We ran r2SCAN on a (101)-oriented LuBa2O4 surface [I4/mmm] (top layer half a layer of O, then Ba) and found that its work function is 3.65 eV.
When the (100) surface of W2Mo [I4/mmm] (11.0 Å film) is calculated with LDA, the work function is 4.39 eV.
When a (100)-oriented Pd2Sr2Ge surface [Fdd2] (top layer half a layer of Ge, then Sr) is calculated with r2SCAN, the work function is 2.95 eV.
We ran r2SCAN on the (001) surface of Ce4Tm11S22 [C2/m] (ending in half a plane of S over S and S) and found that its work function is 4.23 eV.